## Pb<sub>2</sub>TiRuO<sub>6</sub> (space group Pmm2)
DFT-PBE results
volume of the unit cell: 126.7 Å³
number of formula units Z: 1

## rock-salt RbF (space group Fm-3m)
rSCAN results
unit cell volume: 177.5 Å³
number of formula units Z: 4

## HfNbN<sub>2</sub> (space group P4/mmm)
DFT-PBEsol results
unit cell volume (Z = 3): 130.9 Å³

## Fe14CoPd (space group Pm-3m)
PET-OMat-S (machine-learned potential) results
volume of the conventional unit cell: 190.0 Å³
number of atoms in the cell: 16
volume per atom: 11.88 Å³

## Ag3Pb2Sn3P6 (space group I-43m)
DFT-r2SCAN results
cell volume V (Z = 4): 1331 Å³

## VTaC (space group R3m)
DFT (LDA) results
conventional cell volume (hexagonal axes, Z = 3): 108.6 Å³

## KLaSn<sub>2</sub>O<sub>6</sub> (space group I-42m)
DFT-PBE results
unit cell volume (20 atoms): 274.8 Å³

## ScAl<sub>2</sub>B<sub>3</sub>N<sub>6</sub> (space group P31m)
MACE-MPA-0 (machine-learned potential) results
unit-cell volume (Z = 1): 106.1 Å³
volume per atom: 8.841 Å³

## Zr<sub>2</sub>InC (space group R-3m)
DFT-r2SCAN results
cell volume (hexagonal axes, Z = 3): 220.3 Å³

## c-Si
DFT (LDA) results
volume of the conventional unit cell: 156.5 Å³
number of atoms in the cell: 8
volume per atom: 19.57 Å³

## Ge7Si (space group P3m1)
revTPSS results
unit cell volume: 181.9 Å³
number of formula units Z: 1

## gray tin (Sn)
LAK results
unit-cell volume (8 atoms): 305.9 Å³

## AlBAs<sub>2</sub> (space group P-3m1)
PBE+D3(BJ) results
volume of the conventional unit cell: 139.8 Å³
number of atoms in the cell: 8

## Ti<sub>2</sub>PtRe (space group P4/mmm)
MACE-MPA-0 (machine-learned potential) results
unit-cell volume (Z = 1): 60.91 Å³
volume per atom: 15.23 Å³

## Sr<sub>3</sub>Cr<sub>2</sub>O<sub>6</sub> (space group I4/mmm)
r²SCAN+U results
unit cell volume (22 atoms): 301.0 Å³

## Ti<sub>2</sub>SiGe<sub>3</sub> (space group P3m1)
optB88-vdW results
unit cell volume: 145.9 Å³
number of formula units Z: 1
volume per atom: 24.31 Å³

## Ga<sub>2</sub>AlPBi<sub>2</sub> (space group I-4m2)
DFT-r2SCAN results
unit cell volume: 332.3 Å³
number of atoms in the cell: 12

## ZrNi<sub>2</sub>Ag<sub>3</sub> (space group P6/mmm)
DFT-r2SCAN results
unit cell volume (Z = 1): 99.23 Å³
volume per atom: 16.54 Å³

## BaSrHfRuO<sub>6</sub> (space group F-43m)
DFT-PBE results
volume of the conventional unit cell: 541.8 Å³
number of formula units Z: 4
volume per atom: 13.54 Å³

## MgVI4 (space group P2/m)
BEEF-vdW results
conventional cell volume: 219.7 Å³
number of atoms in the cell: 6
volume per atom: 36.61 Å³

## LaAl<sub>2</sub>N<sub>3</sub> (space group P-3m1)
DFT-PBEsol results
volume of the unit cell: 66.47 Å³
number of atoms in the cell: 6
volume per atom: 11.08 Å³

## Al<sub>4</sub>GaAs<sub>5</sub> (space group Imm2)
GFN1-xTB (tight binding) results
unit cell volume (20 atoms): 442.7 Å³

## CuY<sub>2</sub>SnS<sub>6</sub> (space group P-6m2)
DFT-PBE results
unit cell volume: 238.9 Å³
number of atoms in the cell: 10

## AlB2-type HfB<sub>2</sub>
optB88-vdW results
volume of the conventional unit cell: 29.89 Å³
number of atoms in the cell: 3